First-principles data

formula; symmetry; functional; net moment [μB/atom]
Nb4CrSi3; I4/mcm; DFT-PBEsol; 0.0
URu2Si2; I4/mmm; HSEsol; 0.5
olivine-type Mn2GeSe4; -; DFT-r2SCAN; 0.0
V2Ti; I4/mmm, #139; DFT-PBEsol; 0.0
V2Ga2PtTe7; R3m, #160; r2SCAN+D4; 0.0
Mn3Sb2O4Br4; Cmce; r2SCAN+U+rVV10; 0.0
OsCu2KBr8; P-1, #2; r2SCAN+U+rVV10; 0.0
AgPd3Ge; P4/nmm, #129; DFT-r2SCAN; 0.0